Computed values

crystal	space group	theory	net moment [μB per atom]
Cs2NaS	P4/nmm	r2SCAN	0.0
KAg2BS3	P2/c	r2SCAN	0.0
Sc2TlC	P-3m1	r2SCAN	0.0
MgCu2	P6/mmm	r2SCAN	0.0
K2Ag2TiS4	P4_2/mcm	r2SCAN	0.0
MgNi3C	Pm-3m	PBEsol	0.0
K2NaIF2	P4/mmm	r2SCAN	0.0
Li2PdAu	I-4m2	r2SCAN	0.0
Mg2Ir3As	P6_3/mmc	r2SCAN	0.0
CaNi2Al5	Immm	r2SCAN	0.0
Pd2Te	P4/nmm	r2SCAN	0.0
CaSb2O4	R-3m	r2SCAN+rVV10	0.0
Sr2CaAl3	R-3m	r2SCAN	0.2
BiMn6O8(PO4)	F-43m	r2SCAN	1.3
RbMn2TcN4	I-42m	PBE0	0.0
PbTh2O4F2	Pmmn	r2SCAN	0.0
BeCl2	I-43d	r2SCAN	0.0
NaBaInAs2	I-4m2	r2SCAN+rVV10	0.0
WB	Fm-3m	r2SCAN	0.0
Li3UO4	I4/mmm	r2SCAN+U	0.0
HBO2	Pmn2_1	HSE06	0.0
Sr2AuGaSi2	Imm2	PBE	0.0
Ta3V2OsIr2	Pmm2	r2SCAN	0.0
As3S6I	P-1	r2SCAN+D4	0.0